Computed values

r2SCAN predicts that ordered Ba0.5Ca0.5ZrO3 (Amm2, no. 38) has a unit cell volume of 290.3 Å³ and a number of atoms in the cell of 20.
MACE-MPA-0 (machine-learned potential) gives WIr3O8 (Immm, no. 71) a unit cell volume (Z = 2) of 273.6 Å³ and a volume per atom of 11.40 Å³.
HISS+SOC predicts that L10 CuPd has a unit cell volume (Z = 1) of 27.01 Å³.
r²SCAN+rVV10 gives TaScBa2S6 (P-3m1, no. 164) a unit cell volume (Z = 1) of 243.1 Å³ and a volume per atom of 24.31 Å³.